DFT results

compound	space group	method	result
NiPt4Zn3	I4/mmm	r²SCAN	Ni–Pt nearest-neighbor distance 2.64 Å; Pt–Zn nearest-neighbor distance 2.64 Å
YMg14Ti	Pm	r²SCAN	NN Mg–Mg separation 3.00 Å; Mg–Ti nearest-neighbor distance 3.00 Å; Y–Ti nearest-neighbor distance 3.11 Å
Ni4ZnIn	C2/m	r²SCAN	NN Ni–Ni separation 2.45 Å; Ni–Zn nearest-neighbor distance 2.53 Å; Ni–In nearest-neighbor distance 2.61 Å
La5AuGa2	I4/mcm	r²SCAN	NN Ga–Ga separation 2.55 Å; La–Ga nearest-neighbor distance 3.17 Å; La–Au nearest-neighbor distance 3.30 Å
Cs2KV3F12	P-1	r2SCAN+U	V–F nearest-neighbor distance 1.87 Å; K–F nearest-neighbor distance 2.65 Å; Cs–F nearest-neighbor distance 2.90 Å
ZrNb4Ir5	P4/mmm	r²SCAN	Nb–Ir nearest-neighbor distance 2.77 Å; Zr–Ir nearest-neighbor distance 2.88 Å